CuNi$_2$Ti$_3$(PO$_4$)$_6$ in P1 by r²SCAN+U -> field gradient Vzz (Cu) 30.4 ×10²¹ V/m², field gradient's asymmetry (Cu) 0.08, quadrupole coupling size (Cu) 162 MHz, highest NQR line (Cu) 81.0 MHz
Ca$_2$Pt$_3$Si in R-3m by PBEsol with spin–orbit coupling -> superconducting temperature at other mu star (0.10) 0.86 K, superconducting temperature at other mu star (0.16) 0.15 K
MgNi$_{10}$P$_3$ in Fm-3m by r2SCAN -> interband ε2 (0.5 eV) 48, interband ε2 (0.75 eV) 50, interband ε2 (1 eV) 45, interband ε2 (1.25 eV) 39, interband ε2 (1.5 eV) 29, interband ε2 (2 eV) 16
SrPt$_4$As$_6$ in C2/c by r2SCAN -> bulk modulus 127 GPa